Calculated properties

Within PBEsol, SrMg2In6 (space group No. 71) is found to have a density of states within about 0.4 eV of the Fermi level of 0.353 states/eV per atom.
Within HSE06, a neutral Ga-on-Pt antisite (site 1 of 3) in Ca2MnPt4Ga3 (space group P-4m2) (30-atom cell) is found to have a density of states within about 0.4 eV of the Fermi level of 0.355 states/eV per atom, a spin polarisation near the Fermi level of -4.34 %, a net spin moment of the cell of 13.83 μB and a largest spin moment on one atom of 4.344 μB.
HfGa3 (space group No. 69) was studied in HSEsol, where its density of states within about 0.4 eV of the Fermi level equals 0.216 states/eV per atom.
Within HISS, a Ga-for-Al substitution in Ti3Mo3PtAl (space group No. 146) (1 in 4) is found to have a density of states within about 0.4 eV of the Fermi level of 0.581 states/eV per atom.
Sc2IrNi2Pt (space group No. 15) (+2.25% shear strain between [001] and [010]) was studied in HISS, where its density of states within about 0.4 eV of the Fermi level equals 0.547 states/eV per atom, its energy relative to the unstrained cell equals 1.813 meV/atom and its shear stress equals 1.703 GPa.
A Ru-for-Fe substitution (next to 4 Fe and 8 Ni) in Fe5Ni4 (space group No. 139) (1 in 15) was studied in r2SCAN, where its density of states within about 0.4 eV of the Fermi level equals 0.671 states/eV per atom, its spin polarisation near the Fermi level equals -53.27 %, its net spin moment of the cell equals 50.5 μB and its largest spin moment on one atom equals 3.072 μB.
A neutral Al-on-In antisite in Mg9In2Al (space group No. 123) (48-atom cell) was studied in PBEsol, where its density of states within about 0.4 eV of the Fermi level equals 0.407 states/eV per atom.
Within r²SCAN+SOC, a neutral Si interstitial in Ca2Pt3ZnSi4 (space group P-4m2) (40-atom cell) is found to have a density of states within about 0.4 eV of the Fermi level of 0.347 states/eV per atom.
Within SOGGA, BaAuGe (space group No. 198) is found to have a density of states within about 0.4 eV of the Fermi level of 0.491 states/eV per atom.
Nb2Ni9Cu (space group P4/mmm) was studied in r²SCAN+rVV10+SOC, where its density of states within about 0.4 eV of the Fermi level equals 0.677 states/eV per atom.
Ti4MoRu3 (space group No. 123) was studied in r²SCAN+D3(BJ), where its density of states within about 0.4 eV of the Fermi level equals 0.537 states/eV per atom.
Within HISS, an Al-for-Sn substitution (5-fold site) in Ba3Au8Sn3 (space group No. 2) (1 in 6) is found to have a density of states within about 0.4 eV of the Fermi level of 0.339 states/eV per atom.